Computed values

We ran r²SCAN on amorphous Sn0.8Zn0.2O1.8 (remark: a learned potential made the glass) and found that its static k value is 14.444.

We ran r²SCAN on amorphous Si50B26Al24 oxide (remark: a learned potential made the glass) and found that its static k value is 4.50.